Simulation summary

SevenNet-0 (machine-learned potential) predicts that V2Cr3 (space group I4/mmm, tetragonal) has a volume of the unit cell of 121.0 Å³, a number of atoms in the cell of 10 and a volume per atom of 12.10 Å³. HSE06 gives MgAl (space group P4/mmm, tetragonal) a unit cell volume of 38.25 Å³, a number of formula units Z of 1 and a volume per atom of 19.12 Å³. r2SCAN+rVV10 predicts that TaC (space group P6_3/mmc, hexagonal) has a cell volume V of 265.0 Å³ and a number of formula units Z of 12. PBE+D3(BJ) predicts that CuBiPCl (space group P3m1, trigonal) has a cell volume V of 84.36 Å³ and a number of formula units Z of 1. r²SCAN predicts that RbAuF4 (space group I4/mcm, tetragonal) has a volume of the unit cell of 454.8 Å³, a number of formula units Z of 4 and a volume per atom of 18.95 Å³. r²SCAN predicts that TiTa2N3 (space group R-3m, rhombohedral) has a volume of the conventional unit cell (hexagonal axes, Z = 3) of 184.1 Å³. r²SCAN predicts that CsTh2As2P (space group P-3m1, trigonal) has a unit-cell volume (Z = 1) of 194.3 Å³ and a volume per atom of 32.38 Å³. PBEsol gives BaCdO2 (space group R-3m, rhombohedral) a cell volume (hexagonal axes) of 196.9 Å³ and a number of formula units Z of 3. HSE06 predicts that zircon-type ScVO4 (space group I4_1/amd, tetragonal) has a unit cell volume of 281.5 Å³ and a number of atoms in the cell of 24. r2SCAN+D4 predicts that orthorhombic MgSiN2 (space group Pna2_1, orthorhombic) has a unit-cell volume (Z = 4) of 167.9 Å³ and a volume per atom of 10.50 Å³. r²SCAN gives LiIn (space group R-3m, rhombohedral) a unit-cell volume (hexagonal axes) of 127.7 Å³ and a number of atoms in the cell of 6. PET-OMAD-S (machine-learned potential) predicts that Mg5RhAg (space group P4/mmm, tetragonal) has a unit-cell volume of 135.8 Å³, a number of atoms in the cell of 7 and a volume per atom of 19.41 Å³. PBEsol predicts that ThAu (space group Cmcm, orthorhombic) has a unit cell volume (8 atoms) of 200.7 Å³. r²SCAN gives Ba2HgBr6 (space group R-3, rhombohedral) a unit-cell volume (hexagonal axes) of 923.4 Å³ and a number of atoms in the cell of 27. PBEsol predicts that Cs2Na2MgCd3Sb4 (space group Cm, monoclinic) has a unit cell volume (24 atoms) of 760.2 Å³. r2SCAN+rVV10 gives Tl4OsO5 (space group I4, tetragonal) a volume of the conventional unit cell of 376.2 Å³ and a number of formula units Z of 2. SevenNet-0 (machine-learned potential) gives C49 HfGe2 a unit-cell volume (12 atoms) of 218.0 Å³. PBE predicts that SrLaBi (space group I4/mmm, tetragonal) has a unit cell volume (12 atoms) of 443.5 Å³. LDA gives CuAuAl (space group I4mm) a unit-cell volume of 82.86 Å³ and a number of formula units Z of 2. PBEsol gives Pb2SSe (space group P4/mmm, tetragonal) a unit-cell volume of 107.9 Å³ and a number of formula units Z of 1. r²SCAN gives CaRu2SiC (space group Cmcm, orthorhombic) a unit cell volume of 302.0 Å³, a number of formula units Z of 4 and a volume per atom of 15.10 Å³. r²SCAN gives Mg3Sc10N12 (space group R3, rhombohedral) a cell volume V (hexagonal axes) of 885.0 Å³ and a number of formula units Z of 3. PBEsol gives AlIn4As2Sb3 (space group Cm, monoclinic) a unit cell volume of 616.9 Å³ and a number of formula units Z of 2. PET-OMat-S (machine-learned potential) gives TaWMo2Si8 (space group Pmmm, orthorhombic) a cell volume (Z = 1) of 166.6 Å³. PBE+D3(BJ) predicts that rhombohedral Sb2Se3 has a unit cell volume (hexagonal axes) of 392.0 Å³ and a number of atoms in the cell of 15. PBEsol gives CuGePSe (space group R3m, rhombohedral) a volume of the unit cell (hexagonal axes, Z = 3) of 242.9 Å³. r²SCAN gives MnFe2Au (space group P4/nmm, tetragonal) a unit cell volume of 113.6 Å³ and a number of formula units Z of 2. r2SCAN+U gives MnCr2O4 (space group Fd-3m, cubic) a cell volume V of 603.1 Å³ and a number of atoms in the cell of 56. r2SCAN+rVV10 gives PuZrSb (space group I4/mmm, tetragonal) a cell volume of 313.7 Å³ and a number of atoms in the cell of 12. HSE06 predicts that Ru2GeSn (space group P4/mmm) has a cell volume (4 atoms) of 59.38 Å³ and a volume per atom of 14.84 Å³. SevenNet-0 (machine-learned potential) gives Ba2MgS2Cl2 (space group I4/mmm, tetragonal) a unit-cell volume (Z = 2) of 406.5 Å³ and a volume per atom of 29.04 Å³. PBEsol predicts that Ba2MnH7 (space group Cm, monoclinic) has a conventional cell volume (20 atoms) of 254.4 Å³.